* spinel Cr2HgS4: vdW-DF2 formation energy -0.6 eV/atom
* orthorhombic KRbS4U (#63): r2SCAN+rVV10 formation energy -1.5 eV/atom
* tetragonal Mg2ScZr (#99): r²SCAN formation energy -0.1 eV/atom
* monoclinic Ge2HfK2O7 (#15): r²SCAN formation energy -2.4 eV/atom
* WFeNi2 (I4/mmm): r²SCAN formation energy 0.1 eV/atom
* IrTeF7 (P2/c): r2SCAN+rVV10 formation energy -1.8 eV/atom
* hexagonal AlAuN2Ti4 (#187): r²SCAN formation energy -1.3 eV/atom
* NaW2SbO8 (C2): r2SCAN+rVV10 formation energy -2.1 eV/atom
* orthorhombic GaO3Sc (#33): r2SCAN+rVV10 formation energy -3.0 eV/atom
* tetragonal La3N11Si6 (#100): HSE formation energy -1.4 eV/atom
* Heusler GeMnPd2 (#225): RPA@PBEsol (remark: doubtful: it includes the strain energy of another functional's geometry) formation energy -0.4 eV/atom
* tetragonal GaPd3 (#140): r²SCAN formation energy -0.5 eV/atom